compound  space group  case  functional  result
Be3Mg2SSe4  R3m, rhombohedral  -  DFT (PBEsol)  formation energy per atom -0.9 eV/atom
β-SrSi2  I41/amd  electrons  HSE06 + spin-orbit coupling  Seebeck coefficient S at room temperature and doping concentration 1e+18 cm⁻³ -1 uV/K; Seebeck coefficient S at room temperature and doping concentration 1e+19 cm⁻³ -1 uV/K; Seebeck coefficient S at room temperature and doping concentration 1e+20 cm⁻³ -2 uV/K; Seebeck coefficient S at room temperature and doping concentration 1e+21 cm⁻³ -3 uV/K
Ca2La5Y  I4/mmm, tetragonal  -  DFT (r2SCAN)  average QTAIM atomic volume of Ca 24.5 Å^3; average QTAIM atomic volume of La 45.1 Å^3; average QTAIM atomic volume of Y 31.2 Å^3
CuTe2Zn  R3m, rhombohedral  -  r²SCAN+rVV10  K0 58 GPa
YNiAuZn  R3m  +2.25% biaxial strain in the (0001) plane, other dimensions held  DFT (r2SCAN)  N(E) within ~0.2 eV of EF 0.566 states/eV per atom; mean carrier speed at the Fermi energy 5.475 10⁵ m/s; strain energy 13.70 meV per atom; average in-plane stress (σxx + σyy)/2 (tensile > 0) 4.962 GPa
CrIr2Mn  P4/mmm, tetragonal  (111) slab, CrIr2Mn-terminated, with CrIr2Mn beneath  DFT (r2SCAN)  vacuum work function 4.8 eV
Al3Ca3PtSi2  P-62m, hexagonal  -  DFT (r2SCAN)  K0 79 GPa
Pd5Pt4V2  P2/m, monoclinic  -  DFT (r2SCAN)  largest spin magnetic moment in an atom-centered sphere 0.89 Bohr magnetons